Computed values

Sc3RhPdGa3Ge [P-6]; r2SCAN; density of electronic states at εF 0.44 per eV per atom
Mn3PdN antiperovskite; r2SCAN (remark: without LO-TO splitting); maximum zone-center phonon frequency (no LO-TO splitting) 613 cm-1